Computed values

When MgCdTeSe (space group Cc) is calculated with r2SCAN+rVV10, the mean Bader charge on magnesium atoms is 1.63 e, the mean Bader charge on cadmium atoms is 0.72 e, the mean Bader charge on tellurium atoms is -1.10 e and the mean Bader charge on selenium atoms is -1.25 e.

We ran DFT (r2SCAN) on Hf3Sn (space group I4/mmm, #139) and found that its mean Bader charge on hafnium atoms is 0.48 e and its mean Bader charge on tin atoms is -1.45 e.

We ran r2SCAN+rVV10 on C9H16DyNaO9 (space group P-1, #2) and found that its mean Bader charge on sodium atoms is 0.90 e, its mean Bader charge on dysprosium atoms is 2.30 e, its mean Bader charge on hydrogen atoms is 0.09 e, its mean Bader charge on carbon atoms is 0.78 e and its mean Bader charge on oxygen atoms is -1.29 e.

We ran DFT (r2SCAN) on CuMg4Pd (space group I422, #97) and found that its mean Bader charge on magnesium atoms is 1.32 e, its mean Bader charge on palladium atoms is -3.10 e and its mean Bader charge on copper atoms is -2.18 e.

We ran DFT (r2SCAN) on BSnY3 (space group Pm-3m, #221) and found that its mean Bader charge on yttrium atoms is 1.56 e, its mean Bader charge on tin atoms is -2.21 e and its mean Bader charge on boron atoms is -2.47 e.

When IrRh5Ti2 (space group Pbam, #55) is calculated with DFT (r2SCAN), the mean Bader charge on titanium atoms is 1.57 e, the mean Bader charge on rhodium atoms is -0.48 e and the mean Bader charge on iridium atoms is -0.75 e.

We ran DFT (r2SCAN) on NiPt2 (space group Pnma, #62) and found that its mean Bader charge on nickel atoms is 0.50 e and its mean Bader charge on platinum atoms is -0.25 e.

We ran r2SCAN+rVV10 on C5H10Cl2CuN4 (space group P-1, #2) and found that its mean Bader charge on copper atoms is 1.03 e, its mean Bader charge on carbon atoms is 0.27 e, its mean Bader charge on nitrogen atoms is -0.44 e, its mean Bader charge on hydrogen atoms is 0.05 e and its mean Bader charge on chlorine atoms is -0.57 e.

When NbN (space group P-62m) is calculated with DFT (r2SCAN), the mean Bader charge on niobium atoms is 1.64 e and the mean Bader charge on nitrogen atoms is -1.64 e.

When Ga4Ir2ScZr (space group Amm2, #38) is calculated with DFT (r2SCAN), the mean Bader charge on scandium atoms is 1.63 e, the mean Bader charge on zirconium atoms is 1.67 e, the mean Bader charge on iridium atoms is -1.73 e and the mean Bader charge on gallium atoms is 0.04 e.

We ran DFT (r2SCAN) on Al6NbTi (space group P4/mmm, #123) and found that its mean Bader charge on titanium atoms is 0.90 e, its mean Bader charge on niobium atoms is -0.48 e and its mean Bader charge on aluminum atoms is -0.07 e.

We ran DFT (r2SCAN) on Ba3Pt4Sn4 (space group Immm, #71) and found that its mean Bader charge on barium atoms is 1.33 e, its mean Bader charge on platinum atoms is -1.15 e and its mean Bader charge on tin atoms is 0.16 e.

We ran r2SCAN+rVV10 on Cl6InPaRb (space group P-31c, #163) and found that its mean Bader charge on rubidium atoms is 0.88 e, its mean Bader charge on indium atoms is 0.85 e, its mean Bader charge on protactinium atoms is 2.49 e and its mean Bader charge on chlorine atoms is -0.70 e.

We ran r2SCAN+rVV10 on Ag4Sb3SnSr2 (space group P-4m2, #115) and found that its mean Bader charge on strontium atoms is 1.45 e, its mean Bader charge on silver atoms is -0.30 e, its mean Bader charge on tin atoms is 0.03 e and its mean Bader charge on antimony atoms is -0.57 e.

When Cu3S3Sr (space group R-3, #148) is calculated with DFT (r2SCAN), the mean Bader charge on strontium atoms is 1.48 e, the mean Bader charge on copper atoms is 0.54 e and the mean Bader charge on sulfur atoms is -1.03 e.

We ran r2SCAN+rVV10 on C14H9F5N2O2 (space group P2_1, #4) and found that its mean Bader charge on carbon atoms is 0.44 e, its mean Bader charge on hydrogen atoms is 0.26 e, its mean Bader charge on oxygen atoms is -1.25 e, its mean Bader charge on nitrogen atoms is -1.32 e and its mean Bader charge on fluorine atoms is -0.67 e.

When Cs3GeSe3 (space group C2/c) is calculated with r2SCAN+rVV10, the mean Bader charge on cesium atoms is 0.78 e, the mean Bader charge on germanium atoms is 0.78 e and the mean Bader charge on selenium atoms is -1.04 e.

When Ag5Au (space group P-62m, #189) is calculated with DFT (r2SCAN), the mean Bader charge on silver atoms is 0.07 e and the mean Bader charge on gold atoms is -0.37 e.

When NaP5 (space group Pnma, #62) is calculated with DFT (r2SCAN), the mean Bader charge on sodium atoms is 0.86 e and the mean Bader charge on phosphorus atoms is -0.17 e.

We ran DFT (r2SCAN) on Al2Ga2Mn11V (space group R-3m, #166) and found that its mean Bader charge on vanadium atoms is 0.56 e, its mean Bader charge on manganese atoms is 0.03 e, its mean Bader charge on gallium atoms is -0.65 e and its mean Bader charge on aluminum atoms is 0.23 e.

We ran r2SCAN+rVV10 on C12H8Cl2FeN4 (space group P2_1/c, #14) and found that its mean Bader charge on iron atoms is 1.41 e, its mean Bader charge on carbon atoms is 0.35 e, its mean Bader charge on nitrogen atoms is -1.30 e, its mean Bader charge on hydrogen atoms is 0.12 e and its mean Bader charge on chlorine atoms is -0.69 e.

When Y2CuSe (space group Cmcm) is calculated with DFT (r2SCAN), the mean Bader charge on yttrium atoms is 1.62 e, the mean Bader charge on copper atoms is -1.61 e and the mean Bader charge on selenium atoms is -1.62 e.

We ran r2SCAN+U on Cs3Nb2O8Pu (space group P-3m1, #164) and found that its mean Bader charge on cesium atoms is 0.86 e, its mean Bader charge on plutonium atoms is 2.21 e, its mean Bader charge on niobium atoms is 2.63 e and its mean Bader charge on oxygen atoms is -1.26 e.

When K4Np3O12Pb (space group Im-3m, #229) is calculated with r2SCAN+U, the mean Bader charge on potassium atoms is 0.87 e, the mean Bader charge on lead atoms is 1.51 e, the mean Bader charge on neptunium atoms is 2.82 e and the mean Bader charge on oxygen atoms is -1.12 e.

We ran r2SCAN+rVV10 on ZnCN3H6I3 (space group P1, #1) and found that its mean Bader charge on zinc atoms is 0.81 e, its mean Bader charge on carbon atoms is 1.88 e, its mean Bader charge on nitrogen atoms is -1.31 e, its mean Bader charge on hydrogen atoms is 0.47 e and its mean Bader charge on iodine atoms is -0.53 e.

We ran DFT (r2SCAN) on As2CrLa2O2Pd (space group P-4m2, #115) and found that its mean Bader charge on lanthanum atoms is 2.01 e, its mean Bader charge on chromium atoms is 0.91 e, its mean Bader charge on palladium atoms is -0.42 e, its mean Bader charge on arsenic atoms is -0.90 e and its mean Bader charge on oxygen atoms is -1.35 e.

When ordered Mg0.2Cd0.8Te (space group I-4m2, #119) is calculated with r2SCAN+rVV10, the mean Bader charge on magnesium atoms is 1.60 e, the mean Bader charge on cadmium atoms is 0.61 e and the mean Bader charge on tellurium atoms is -0.81 e.

When Ta2Ni2Rh (space group P4/mbm) is calculated with DFT (r2SCAN), the mean Bader charge on tantalum atoms is 1.43 e, the mean Bader charge on nickel atoms is -0.99 e and the mean Bader charge on rhodium atoms is -0.88 e.

When Na4O(CO3) (space group P1) is calculated with DFT (r2SCAN), the mean Bader charge on sodium atoms is 0.86 e, the mean Bader charge on carbon atoms is 2.31 e and the mean Bader charge on oxygen atoms is -1.44 e.

When Hf2RuV3 (space group P6_3/mmc, #194) is calculated with DFT (r2SCAN), the mean Bader charge on hafnium atoms is 1.18 e, the mean Bader charge on vanadium atoms is -0.04 e and the mean Bader charge on ruthenium atoms is -2.25 e.

When ClCuF4 (space group P2/c, #13) is calculated with r2SCAN+rVV10, the mean Bader charge on copper atoms is 1.69 e, the mean Bader charge on chlorine atoms is 0.51 e and the mean Bader charge on fluorine atoms is -0.55 e.

We ran DFT (r2SCAN) on Ti2AgC (space group P63/mmc) and found that its mean Bader charge on titanium atoms is 1.47 e, its mean Bader charge on silver atoms is -0.86 e and its mean Bader charge on carbon atoms is -2.09 e.